Simulation summary

## AsPO5 in P212121
r2SCAN meta-GGA results
electronic permittivity: 3.08
ionic permittivity: 4.80
refractive index: 1.76
birefringence: 0.057
reflectance below the gap: 0.075
electronic polarisability: 7.71 Å³ per formula unit

## ZnAl2Te4 in Pc, (110) surface
r2SCAN meta-GGA results
surface energy: 0.38 J/m²

## AgHg2InS4 in Cm, electron carriers
r2SCAN+SOC results
remark: The undoped crystal's own electrons and holes change the coefficient by 10 μV/K or more up to 10¹⁸ per cm³ at 300 K, up to 10¹⁹ at 600 K and up to 10¹⁹ at 900 K, and the second set's often at heavier doping and lower temperature too. Those values hang on the gap, and on giving electrons and holes the same relaxation time. r2SCAN usually makes a gap too narrow. HSE06 gives these bands a gap of 0.68 eV
Seebeck coefficient at 600 K (doping 1e+18 per cm³): -85 μV/K
Seebeck coefficient at 600 K (doping 1e+19 per cm³): -99 μV/K

## BaPbF6 in R-3
r2SCAN meta-GGA results
elastic constant (C15): 0.2 GPa

## Ca2CuAuN in P4/mmm
r2SCAN meta-GGA results
bulk modulus: 78 GPa

## Rb6Ba2Pd in P-3m1
r2SCAN+rVV10 results
energy of formation: -0.11 eV per atom

## Li2PdO2 in Immm, electrons
r2SCAN+SOC results
Seebeck coefficient at 900 K (doping 1e+18 per cm³): -739 μV/K
Seebeck coefficient at 900 K (doping 1e+19 per cm³): -542 μV/K
Seebeck coefficient at 900 K (doping 1e+20 per cm³): -345 μV/K
Seebeck coefficient at 900 K (doping 1e+21 per cm³): -165 μV/K

## InPuCl4 in C2/c
r2SCAN+rVV10 results
mean electron mass: 8.80 electron masses